Calculated properties

Task: estimate the DFT-r2SCAN result for InSnP<sub>14</sub> [Pnma].
Answer: unit cell volume (Z = 4) 1435 Å³

Q: What does rVV10 give for HfPt<sub>2</sub>S<sub>3</sub>Se<sub>3</sub> [Cm]?
A: The unit cell volume (Z = 2) is 398.4 Å³ and the volume per atom is 22.13 Å³.

Q: What does DFT-r2SCAN give for γ-LiFeO<sub>2</sub>?
A: The unit cell volume is 141.9 Å³ and the number of atoms in the cell is 16.

Task: estimate the PET-OMAD-S (machine-learned potential) result for YSc2InN4 [Cmme].
Answer: unit cell volume (32 atoms) 394.3 Å³